We ran r²SCAN on LiNbVF6 (space group P42nm) and found that its ΔH_f is -3.05 eV per atom.
We ran r²SCAN on Co2NbIn (space group Fm-3m) and found that its ΔH_f is -0.13 eV per atom.
When LiCaCl3 (space group R-3c) is calculated with r2SCAN+rVV10, the ΔH_f is -2.49 eV per atom.
When Eu6N3I2Cl (space group P-3m1) is calculated with r²SCAN, the ΔH_f is -1.51 eV per atom.
When InAlPSb (space group P3m1) is calculated with GGA-PBE, the ΔH_f is -0.24 eV per atom.
We ran r²SCAN on molybdenum ruthenium phosphide (MoRuP) (space group Pnma) and found that its ΔH_f is -0.56 eV per atom.
When K₅BP₂Cl₂ (space group Cmmm) is calculated with r2SCAN+rVV10, the ΔH_f is -1.19 eV per atom.
We ran vdW-DF3-opt2 on AlCl₃F₆ (space group R-3) and found that its ΔH_f is -1.67 eV per atom.
We ran HSE on rubidium barium indium arsenide (RbBaInAs₂) (space group C2/m) and found that its ΔH_f is -0.78 eV per atom.
When Cd₂HgSSe₂ (space group I-4m2) is calculated with PET-OMat-S (machine-learned potential), the ΔH_f is -0.48 eV per atom.
When sodium lanthanum oxide (space group I4₁/amd) is calculated with HSE, the ΔH_f is -2.74 eV per atom.
We ran GGA-PBEsol on Fe3Ni5Pt8 (space group Amm2) and found that its ΔH_f is -0.14 eV per atom.
We ran r2SCAN+rVV10 on cadmium gallium antimonide (Cd₃GaSb₃) (space group Pna2₁) and found that its ΔH_f is 0.01 eV per atom.
We ran r2SCAN+U on Li2FeO3 (space group Immm) and found that its ΔH_f is -1.82 eV per atom.
Measurements on ThN (Fm-3m) find a formation enthalpy of -389 kJ/mol (NaCl type). When rock-salt thorium nitride (space group Fm-3m) is calculated with r2SCAN+rVV10, the ΔH_f is -1.80 eV per atom.
Experimentally, TeO2 (P41212) has a formation enthalpy of -322.4 kJ/mol (298 K). When paratellurite (tellurium(IV) oxide) is calculated with HSE, the ΔH_f is -0.93 eV per atom.